Calculated properties

1. Al2CaGe2O8 (P-3, trigonal): DFT (r2SCAN) position of the strongest infrared absorption band 766 1/cm, IR intensity of the most intense mode 2619 km/mol, total integrated IR intensity 7901 km/mol, frequency of the highest polar LO mode 1152 1/cm
2. pyrite-type SnO2 (Pa-3): r²SCAN shifted to the HSE06 gap optical absorption coefficient for vertical transitions at a wavelength of 589 nm 0.00 per μm, ideal PCE at 0.5 μm absorber thickness (direct transitions only) 8.4 %